{"formula": "RhPt6Ag", "sg": "P4/mmm", "xc": "r2SCAN", "ρ × λ (worst axis) [×10⁻¹⁶ Ω m²]": 9.18, "spin polarization of the current [%]": 17}
{"formula": "HfPd2Au6", "sg": "C2/m", "xc": "r2SCAN", "ρ × λ (worst axis) [×10⁻¹⁶ Ω m²]": 18.4}
{"formula": "BiP5", "sg": "P2_1/m", "xc": "r2SCAN", "ρ × λ (worst axis) [×10⁻¹⁶ Ω m²]": 946}
{"formula": "Sr3Au4Sb2", "sg": "C2/m", "xc": "r²SCAN+rVV10", "ρ × λ (worst axis) [×10⁻¹⁶ Ω m²]": 618}
{"formula": "AuGaBi3", "sg": "Ima2", "xc": "r²SCAN+rVV10", "ρ × λ (worst axis) [×10⁻¹⁶ Ω m²]": 45.2}
{"formula": "SrCaAg4", "sg": "Imm2", "xc": "r2SCAN", "ρ × λ (worst axis) [×10⁻¹⁶ Ω m²]": 21.8}
{"formula": "Pr3MnBi5", "sg": "P6_3/mcm", "xc": "r²SCAN+rVV10", "ρ × λ (worst axis) [×10⁻¹⁶ Ω m²]": 53.6, "spin polarization of the current [%]": -30}
{"formula": "RuIr5", "sg": "P4/mmm", "xc": "r2SCAN", "ρ × λ (worst axis) [×10⁻¹⁶ Ω m²]": 5.29}